r2SCAN+rVV10 with HSE06 band edges gives F_Te in Ga2Ag2Te3Se (space group C2) (site 2a at 0 0.71 0) a zero-phonon line energy E_ZPL for capture of an electron by the defect with charge 0 of 0.85 eV, a relaxation energy E_rel (electron capture, initial charge 0) of 0.93 eV, an average phonon energy ⟨ħω⟩ for electron trapping at a defect of charge 0 of 18 meV, a lower bound to the Huang-Rhys S factor for electron capture at a centre in charge state 0 of 51.8 and a classical electron capture barrier for charge state 0 of 0.00 eV. DFT (r2SCAN) gives AlIn4Zn3Sr2 (space group P-4m2) an imaginary dielectric function ε_2 (interband only) at 3 eV of 17 and an imaginary dielectric function ε_2 (interband only) at 5 eV of 4.2. r2SCAN+rVV10 predicts that ZrTl2S3 (space group P21/m) has a dE_g/dP of -110 meV/GPa, a calculated band gap volume deformation potential of 4.06 eV, a calculated volume deformation potential of the minimum direct band gap of 4.18 eV and a bulk modulus (K) of 37.0 GPa. r2SCAN+rVV10 predicts that PuAuTlSe3 (space group Cmcm) has a magnetic moment of 0.7 μ_B/atom. DFT (r2SCAN) predicts that Zn3V2O8 (space group C2/c) has a valence-band separation E_v1 − E_v2 of 0.01 eV. Meep, on r2SCAN gives parkerite-type Bi2Ni3Se2 a dense-line contrast of the mask of 94.5 % and a reticle-induced offset in best focus between two pitches of 12.1 nm. GW (G₀W₀@r2SCAN) gives SnLa2SrO6 (space group R3) (+1% biaxial strain in the (0001) plane) a calculated E_g^dir of 5.578 eV. r2SCAN shifted to the HSE06 gap gives HfInF6 (space group Fm-3m) a long-wavelength refractive index of 1.76, an ε_∞ of 3.11, an index of refraction n for 589 nm light of 0.61, an E_onset (direct absorption, α = 1/μm) of 1.66 eV, a calculated absorption onset relative to the band gap of 0.09 eV and an E_onset (direct absorption, α = 10/μm) of 1.66 eV. r2SCAN+rVV10 predicts that MnS6F2 (space group C2/m) has a mass per unit volume of 2.85 g/cc. DFT (r2SCAN) gives InAlCo2O8 (space group P-1) (spins alternating (010) planes) a volume per atom of 10 Å³/atom. r2SCAN+U+rVV10 gives Mo3CsI3Cl4 (space group P-31c) a B/G ratio of 2.06, a longitudinal elastic wave velocity (v_l) of 2.16 km s⁻¹, a v_t of 1.17 km s⁻¹, a v_m of 1.31 km s⁻¹, a Debye temperature θ_D of 121 K and a minimum lattice contribution to the thermal conductivity of 0.24 W m⁻¹ K⁻¹. r2SCAN+U shifted to the HSE06 gap predicts that VCrLi2O4 (space group C2/m) has an E_onset (direct absorption, α = 1/μm) of 3.09 eV, a calculated absorption onset relative to the band gap of 0.52 eV, an E_onset (direct absorption, α = 10/μm) of 3.09 eV, a 589 nm absorption coefficient due to k-conserving transitions of 0.00 per μm and an ideal solar cell efficiency η (thickness L = 0.5 μm, direct absorption) of 2.7 %. DFT (r2SCAN) gives Mo_Si in monoclinic Cu2SiS3 (1 in 6) (remark: doubtful) a largest local spin magnetic moment μ_spin of 1.192 Bohr magnetons. DFT (r2SCAN) gives the (010) surface of LaPdSn2 (space group Cmcm) (ending in Sn over La) a mean of the two principal surface stresses (tension positive) of 1.1 N/m. rVV10 predicts that In4SnSe7 (space group P-3m1) has a formation energy of -0.5 eV atom⁻¹. DFT (r2SCAN) gives ScSrAsH2 (space group Cmcm) (at 300 K) a lattice thermal conductivity of 11 W m⁻¹ K⁻¹, an isotope-pure lattice thermal conductivity (LTC) of 11 W m⁻¹ K⁻¹, a phonon thermal conductivity for a grain size of 100 nm of 7.3 W m⁻¹ K⁻¹, a lattice thermal diffusivity of 6.6 mm²/s, a C_V per unit volume of 1.64 MJ/(m³ K) and an anharmonic phonon linewidth as a percentage of phonon frequency (weighted by heat capacity) of 1.1.